1. Y<sub>2</sub>BiTeO<sub>8</sub> in Cmmm: r2SCAN unscreened Drude plasma energy 2.34 eV, smallest principal Drude plasma energy ħω_p 0.31 eV, lowest plasmon energy 1.64 eV, onset of interband transitions 2.23 eV, optical transparency window width ΔE above the plasmon 0.58 eV, solar energy absorption of an opaque layer 77 %
2. Ba<sub>2</sub>SrPd<sub>4</sub>Sn<sub>3</sub> in P-4m2: r2SCAN minimum Pd–Sn interatomic distance 2.69 angstrom, minimum Sr–Pd interatomic distance 2.93 angstrom, minimum Ba–Pd interatomic distance 3.54 angstrom
3. MnTaSe<sub>4</sub> in C2/m: r2SCAN+rVV10 spontaneous magnetization 0.34 T, spin polarization at the Fermi level 57 %
4. Y<sub>5</sub>GeS<sub>5</sub> in C2/m: r2SCAN occupied S 3p band center relative to the Fermi level -4.34 eV
5. MgCo<sub>6</sub>As<sub>4</sub> in P-6m2: r2SCAN modulus of elasticity in shear 74.2 GPa, elastic modulus (E) 192 GPa, ν 0.29, ρ 7.97 g cm⁻³, bulk modulus (K) 154 GPa, universal anisotropy index A^U 0.06
6. K<sub>2</sub>NaAlAs<sub>2</sub> in Ibam: r2SCAN+rVV10 occupied As 4p band centre relative to the VBM -1.46 eV
7. FeCo<sub>4</sub>Pt<sub>3</sub> in Immm: r2SCAN NN Co–Co separation 2.49 angstrom, minimum Co–Pt interatomic distance 2.56 angstrom, minimum Fe–Pt interatomic distance 2.65 angstrom
8. V2Mn3Fe4AlSi2 in P-3m1: r2SCAN B<sub>0</sub> 249 GPa
9. (111) K<sub>2</sub>NaGaH<sub>2</sub>F<sub>4</sub> surface in I4/mmm: r2SCAN+rVV10 surface energy 0.47 J/m2
10. dmitryivanovite (calcium monoaluminate), evaluated at temperature T = 600 K: r2SCAN κ<sub>lat</sub> (a axis) 1.9 W/(m K), b-axis lattice thermal conductivity 2.0 W/(m K), κ<sub>lat</sub> (c axis) 2.1 W/(m K)
11. W<sub>3</sub>Si<sub>4</sub> in I4/mmm: PET-MAD-S 1.6 (machine-learned potential) mean atomic volume 13.7 Å^3/atom
12. BeGeAsP in I2<sub>1</sub>2<sub>1</sub>2<sub>1</sub>: r2SCAN minimum Be–P interatomic distance 2.19 angstrom, minimum Be–As interatomic distance 2.25 angstrom, minimum Ge–P interatomic distance 2.35 angstrom
13. MgSc<sub>2</sub>SnO<sub>6</sub> in R3: SCAN+rVV10 mean atomic volume 11.4 Å^3/atom
14. HfO<sub>2</sub> (hafnium(IV) oxide) in Pca2<sub>1</sub>, Mo at the Hf position: r2SCAN with HSE06 band edges (-1/-2) double acceptor level above the valence band 5.15 eV, (-1/-2) double acceptor level below the conduction band 0.93 eV, (-2/-3) triple acceptor level above the valence band 5.26 eV, (-2/-3) triple acceptor level below the conduction band 0.82 eV, (-3/-4) transition level above the valence band 5.42 eV, (-3/-4) transition level below the conduction band 0.67 eV
15. C<sub>9</sub>H<sub>11</sub>FN<sub>2</sub>O<sub>3</sub> in P-1: r2SCAN+rVV10 shifted to the HSE06 gap direct absorption onset at α = 1 μm⁻¹ 4.12 eV, calculated absorption onset relative to the band gap 0.00 eV, direct absorption onset at α = 10 μm⁻¹ 4.12 eV, direct absorption coefficient at 589 nm 0.00 per μm, limiting efficiency of a 0.5-micrometre-thick solar cell based on the direct absorption spectrum 0.0 %
16. BaAu<sub>2</sub>O<sub>4</sub>(100) on a Cu<sub>2</sub>HgSiS<sub>4</sub>(110) substrate: r2SCAN+rVV10 work of separation W<sub>sep</sub> 1.55 J/m2, shortest interatomic distance across the interface 1.63 angstrom, interface dipole (ID) 1.03 eV